{"compound": "InAlPAs", "space_group": "Pmm2", "method": "PET-MAD-S 1.6 (machine-learned potential)", "unit cell volume [Å³]": 96.87, "number of formula units Z": 1}
{"compound": "InAuIrHf", "space_group": "F-43m", "method": "AM05", "unit cell volume [Å³]": 282.3, "number of atoms in the cell": 16}